DFT results

We ran PBEsol+DMFT on Si1 V1 [Fm-3m] and found that its largest lasting moment of a d shell in the paramagnet is 0.327 μB, its largest instantaneous moment of a d shell is 1.869 μB and its mass enhancement of the quasiparticles is 1.318.